| Crystal | Space group | expt. | Method | Bulk modulus [GPa] |
|---|---|---|---|---|
| As2O3 | C2 | As2O3 (amorphous): bulk modulus 10.9 GPa | r2SCAN+rVV10 | 19 |